Compound; Space group; Theory; Result
HfTiNbZn; P4mm; DFT-PBEsol; "unit cell volume 68.86 Å³; number of atoms in the cell 4"
ordered Cd0.5Hg0.5BeTe2; I-42m; DFT (r2SCAN); volume of the conventional unit cell (16 atoms) 456.8 Å³
LaPd2Al; R-3m; DFT (r2SCAN); "cell volume (hexagonal axes) 250.9 Å³; number of atoms in the cell 12"
LiGdAg2; P4/mmm; PET-OMat-S (machine-learned potential); "conventional cell volume (4 atoms) 88.24 Å³; volume per atom 22.06 Å³"
Sr3Ge2O7; I4/mmm; DFT (r2SCAN); unit-cell volume (24 atoms) 291.4 Å³
C5H5NTe3; P-1; PET-MAD-S 1.6+D3(BJ) (machine-learned potential); "volume of the unit cell (28 atoms) 413.9 Å³; volume per atom 14.78 Å³"
Rh3Ir2Pt; P4/mmm; DFT (r2SCAN); unit cell volume (6 atoms) 84.84 Å³
Rh2PtCu2Al3; Cmm2; DFT (r2SCAN); "volume of the unit cell 215.0 Å³; number of atoms in the cell 16"